First-principles data

Q: What does r2SCAN with independent particles and HSE06's gap, at long wavelengths give for O3SZr2 (space group P4/nmm)?
A: The long-wavelength birefringence in the independent-particle approximation is 0.030 and the independent-particle refractive index in the long-wavelength limit is 2.64.

Task: estimate the r2SCAN with independent particles and HSE06's gap, at long wavelengths result for ilmenite-type CdGeO3.
Answer: long-wavelength birefringence in the independent-particle approximation 0.015 and independent-particle refractive index in the long-wavelength limit 1.97